Computed values

compound; space group; theory; result
LiGe₂As₃; Cmc2₁; r²SCAN+rVV10; unit cell volume (24 atoms) 548.2 Å³
V₂Te₂O₉; Fdd2; r2SCAN; "cell volume V 1385 Å³; number of atoms in the cell 104"